Calculated properties

PBEsol run on InAl4P4Sb [R3m] finished: volume of the conventional unit cell (hexagonal axes) = 689.0 Å³, number of formula units Z = 3, volume per atom = 22.97 Å³
r2SCAN+rVV10 run on LiAlTe2 [Pna21] finished: volume of the conventional unit cell (Z = 4) = 476.2 Å³, volume per atom = 29.76 Å³
PBEsol run on RaI4 [P-1] finished: volume of the conventional unit cell = 425.4 Å³, number of formula units Z = 2, volume per atom = 42.54 Å³
HSE06 run on LaNiPdAs2 [F222] finished: volume of the conventional unit cell (Z = 4) = 364.0 Å³